* Mn₃Mo (Immm, No. 71): TM magnetic moment 0.88 μ_B/atom
* RaCuO2 (Cmcm): r2SCAN+U magnetic moment 0.00 μ_B/atom
* SrEuAg₂As₂ (P-3m1, No. 164): r2SCAN magnetic moment 1.17 μ_B/atom
* Li2MoOF5 (Cm): MVS magnetic moment 0.11 μ_B/atom
* Li₃Rh₂Ga (P-3m1, No. 164): r2SCAN magnetic moment 0.00 μ_B/atom
* Ra₂NiBr₆ (P2₁/c, No. 14): r2SCAN+U+rVV10 magnetic moment 0.00 μ_B/atom
* Ba6As2PS (P21/c): r2SCAN+rVV10 magnetic moment 0.10 μ_B/atom
* TaVPd₄ (Pmmm, No. 47): r2SCAN magnetic moment 0.00 μ_B/atom
* half-Heusler LiAuSb: r2SCAN magnetic moment 0.00 μ_B/atom
* Fe(H₂PO₄)₂·2H₂O (P2₁/c, No. 14): r2SCAN+U+rVV10 magnetic moment 0.00 μ_B/atom
* LuTiTaO₆ (Pnc2, No. 30): HSE06 magnetic moment 0.00 μ_B/atom
* ZrPd₄Pt (Cmmm, No. 65): r2SCAN magnetic moment 0.00 μ_B/atom